{"formula": "Cs4AtCl3", "sg": "Cmmm", "xc": "HSE06", "theoretical band gap [eV]": 4.7}